First-principles data

Task: estimate the HISS result for tetragonal MgCdSc8Zr2 (space group I4/mmm, no. 139).
Answer: unit cell volume 580.1 Å³ and number of atoms in the cell 24

Q: What does GGA-PBEsol give for orthorhombic La2PtAl (space group Amm2, no. 38)?
A: The cell volume (8 atoms) is 207.3 Å³.